According to HSE06, monoclinic C4H2CdN2O2 [C2/c, monoclinic] has a computed band gap of 3.12 eV. At the HISS level, AgCuAsO4 [I-4] (+1.5% shear strain between [100] and [001]) (remark: doubtful: it relaxed to a cell whose proportions differ from the given one's by over 8%) shows a largest spin moment on one atom of 0.823 μB, an energy relative to the unstrained cell of 0.202 meV/atom and a shear stress of 0.304 GPa.